Computed values

Formula & Symmetry & experimental value & Functional & E$_{form}$ [eV/atom] \\
\hline
spinel sodium tungstate & - & formation enthalpy = -370.2 kcal/mol (298 K) & r2SCAN+D3 & -2.4 \\
NiPdGa & P4/nmm & - & r2SCAN meta-GGA & -0.4 \\
SbAs3 & R3m & - & r2SCAN+rVV10 & 0.0 \\
intermetallic Mo$_{2}$Cu & No. 139 & - & rVV10 & 0.3 \\